DFT results

Within PBEsol+DMFT, the (100) tetragonal Ni₂AuCu surface (space group I4̄m2) (5.5-Å-thick slab) is found to have a γel of 88.96 mJ/(mol K²).
trigonal SrLa₂Mn₃O₉ (space group P3̄m1) was studied in r2SCAN+U, where its convex hull distance ΔE_hull equals 13 meV per atom, its DOS at the Fermi level equals 0.07 per eV per atom, its unrenormalised electronic heat capacity coefficient equals 2.4 mJ/(mol K²) and its density equals 6.41 g/cm^3.
Zr2Ni4GaSb (space group C2/m) was studied in PBEsol+DMFT, where its γel equals 12.280 mJ/(mol K²).
rhombohedral CoNi₂Al₄ (space group R3̄m) was studied in r²SCAN, where its convex hull distance ΔE_hull equals 4 meV per atom, its atomization energy per atom equals 4.66 eV atom⁻¹, its DOS at the Fermi level equals 0.18 per eV per atom, its unrenormalised electronic heat capacity coefficient equals 3.01 mJ/(mol K²) and its density equals 5.26 g/cm^3.
monoclinic WTi₂O₆ (space group C2) was studied in PBEsol+DMFT, where its γel equals 26.946 mJ/(mol K²).
NiZnAs (space group F-43m) was studied in PBEsol+DMFT, where its γel equals 3.216 mJ/(mol K²).
Within r²SCAN, orthorhombic Ta₂NbC₃ (space group Immm) is found to have a convex hull distance ΔE_hull of 13 meV per atom, an atomization energy per atom of 8.21 eV atom⁻¹, a DOS at the Fermi level of 0.31 per eV per atom, an unrenormalised electronic heat capacity coefficient of 4.32 mJ/(mol K²), a density of 12.17 g/cm^3 and a SOC-corrected formation energy of -0.668 eV atom⁻¹.
Within r²SCAN, RbGdW2O8 (space group C2/c) is found to have a phonon entropy Sph(50 K) of 24 J/(mol K), a phonon entropy Sph(100 K) of 78 J/(mol K), a phonon entropy Sph(200 K) of 180 J/(mol K), a phonon entropy Sph(298 K) of 263 J/(mol K), a phonon entropy Sph(600 K) of 440 J/(mol K) and a phonon entropy Sph(1000 K) of 586 J/(mol K).